Computed values

formula	symmetry	system	method	result
GaxMn1−xSb (x = 0.633)	F-43m, No. 216	chemically disordered alloy	r2SCAN+rVV10	mixing energy 19.7 meV/atom; interaction parameter Ω 0.170 eV per shared site; spin magnetisation per atom 0.73 Bohr magnetons per atom; theoretical density 5.37 g/cm^3; excess volume relative to Vegard's law 0.0 %
Pt2Pb3	P-3m1	-	HSE12s	frequency of the lowest Γ-point optical mode (negative values denote imaginary frequencies) 45.92 cm-1
TaUKS6	P312, No. 149	-	r2SCAN+rVV10	average volume per atom 27.3 Å^3/atom
BaAgVS4	P21/m	-	r2SCAN+rVV10	electron mass parallel to the b-axis 1.7 m_0; electron effective mass m_e* at 17° from a 1.8 m_0; effective electron mass at 17° to the ab-plane normal 2.2 m_0